GaCrF3 [P-1]
functional: r2SCAN+U+rVV10
maximum local spin magnetic moment μ_spin within a sphere: 2.90 μB

BaCa2V2O8 [R-3], p-type carriers
functional: HSE06 with spin–orbit coupling
remark: The holes are so heavy that they may hop rather than move in bands, which the calculation assumes
thermoelectric power at 600 K and a carrier density of 1e+18 cm⁻³: 873 μV K⁻¹
thermoelectric power at 600 K and a carrier density of 1e+19 cm⁻³: 675 μV K⁻¹
thermoelectric power at 600 K and a carrier density of 1e+20 cm⁻³: 477 μV K⁻¹
thermoelectric power at 600 K and a carrier density of 1e+21 cm⁻³: 278 μV K⁻¹

SrRuPH [P4/nmm]
functional: DFT (r2SCAN)
calculated VBM–CBM gap: 0.00 eV

amorphous Zr0.9Er0.1O1.67N0.19 on GaN
functional: r2SCAN with hybrid band edges
remark: a learned potential made the glass; this method failed a lab check: barrier for electrons; 4f levels left out
CBO (Zr0.9Er0.1O1.67N0.19 − GaN): 0.881 eV

UAm3O7 [Cmcm]
functional: r2SCAN+U
n(U 6d) per atom summed over filled states: 1.6
U 6d-band center vs. VBM (occupied states): -5.60 eV
n(U 5f) per atom summed over filled states: 2.6
U 5f-band center vs. VBM (occupied states): -2.85 eV
n(Am 6d) per atom summed over filled states: 1.1
Am 6d-band center vs. VBM (occupied states): -4.79 eV

Ba2BiMnTe5 [Cmc21]
functional: r2SCAN+rVV10
N(E_F) including spin-orbit coupling: 0.34 per eV per atom

Ba2BiMgO6 [Fm-3m]
functional: DFT (r2SCAN)
average spin moment per O atom including induced moments: 0.17 μB

AgGaSiSe4 [I-4]
functional: r2SCAN+rVV10
mean force-constant self-term for Ag: 54 N/m
mean force-constant self-term for Ga: 150 N/m
mean force-constant self-term for Si: 240 N/m
mean force-constant self-term for Se: 140 N/m